First-principles data

Task: estimate the r²SCAN+U result for trivanadium pentoxide (Cmc2$_1$).
Answer: E(lowest non-FM order) − E(FM) 2 meV per magnetic atom

Task: estimate the r2SCAN result for tristrontium magnesium disilicate (C2/c) (absolute temperature 300 K).
Answer: κ$_{lat}$ 2.0 W/mK, κ$_{lat}$ without phonon-isotope scattering 2.0 W/mK, lattice thermal conductivity at a grain size of 100 nm 1.8 W/mK, thermal diffusivity of the lattice 0.84 mm²/s, constant-volume volumetric heat capacity ρc_v 2.38 MJ/(m³ K) and anharmonic phonon line width in % of frequency (heat-capacity-weighted average) 3.6

Task: estimate the r2SCAN result for ZnAlON (Pca2$_1$).
Answer: C$_{44}$ 68.0 GPa, C$_{55}$ 78.0 GPa and C$_{66}$ 72.6 GPa

Task: estimate the r2SCAN result for V2FeRu3 (P4/mmm).
Answer: L* 83, CIELAB red-green coordinate a* -1, colour coordinate b* -1 and C* value in CIELAB color space 1

Q: What does r2SCAN give for MgAl$_2$As$_2$ (R$\bar{3}$m)?
A: The bulk elastic modulus is 68 GPa.

Q: What does r2SCAN give for orthorhombic Ba2SiO4 (Pnma) (at 300 K)?
A: The κ$_{lat}$ is 1.1 W/mK, the κ$_{lat}$ without phonon-isotope scattering is 1.1 W/mK, the lattice thermal conductivity at a grain size of 100 nm is 0.99 W/mK, the thermal diffusivity of the lattice is 0.57 mm²/s, the constant-volume volumetric heat capacity ρc_v is 1.99 MJ/(m³ K) and the anharmonic phonon line width in % of frequency (heat-capacity-weighted average) is 5.0.

Q: What does r²SCAN with HSE06 band edges give for argyrodite Ag$_8$GeS$_6$?
A: The n-type pinning energy below the conduction band minimum is 0.25 eV.

Task: estimate the r²SCAN+rVV10 result for In2SbP (I-42d) (at 300 K).
Answer: median heat-carrier MFP 390 nm, median velocity of the phonons responsible for heat conduction 2.1 km s⁻¹ and median relaxation time of heat-carrying phonons 210 ps

Q: What does HSE06 give for IrPTe (P213)?
A: The magnetization M is 0.00 μB per atom.

Task: estimate the r²SCAN+SOC result for a (110)-oriented AgAl surface (P4/mmm) (10.1 Å slab).
Answer: calculated energy gap 0.00 eV

Task: estimate the r2SCAN result for KTiS2 (R3m).
Answer: ratio of bulk to shear moduli (K/G) 1.58, longitudinal acoustic velocity 6.00 km s⁻¹, transverse speed of sound 3.51 km s⁻¹, mean sound speed 3.90 km s⁻¹, θ$_D$ 420 K and glass limit of κ$_{lat}$ 0.95 W/mK

Task: estimate the r²SCAN with HSE06 band edges result for the O vacancy (V$_{\mathrm{O}}$) in baghdadite (Ca$_3$ZrSi$_2$O$_9$) (4e site at (0.34, 0.61, 0.02), most favorable growth conditions for the defect).
Answer: defect formation enthalpy with the Fermi energy at midgap 0.23 eV